When IrCuSn4 [No. 140] is calculated with DFT-r2SCAN, the mean interband ε″ (800–2500 nm) is 36.
We ran DFT-r2SCAN on CaSc3Ag4 [No. 123] and found that its mean interband ε″ (800–2500 nm) is 15.
When Zr5In6 [No. 71] is calculated with DFT-r2SCAN, the mean interband ε″ (800–2500 nm) is 40.
When Zr3Cu4Si2 [P-62m] is calculated with DFT-r2SCAN, the mean interband ε″ (800–2500 nm) is 28.